compound, space group, theory, result
PdCo₂, P3̄m1, PET-OMat-S (machine-learned potential), conventional cell volume 37.68 Å³; number of atoms in the cell 3
Ba2Y2Ni4Ir3, C2/m, r²SCAN, conventional cell volume 461.6 Å³; number of formula units Z 2
NbRuPtCu, P4mm, r²SCAN, conventional cell volume 58.68 Å³; number of atoms in the cell 4; volume per atom 14.67 Å³
TiSnSi₂O₈, Pm, GGA-PBE, conventional cell volume (Z = 1) 117.7 Å³
CdSc₂Te₄, I4̄, GGA-PBE, conventional cell volume (Z = 2) 533.1 Å³
PdCu₃As₂, P4̄m2, LDA, conventional cell volume (6 atoms) 83.73 Å³; volume per atom 13.96 Å³
HfPtNi₄, F4̄3m, PET-OMAD-S (machine-learned potential), conventional cell volume (Z = 4) 297.6 Å³
Nb₂Co₅Ir, I4/mmm, GGA-PBEsol, conventional cell volume 194.8 Å³; number of formula units Z 2; volume per atom 12.17 Å³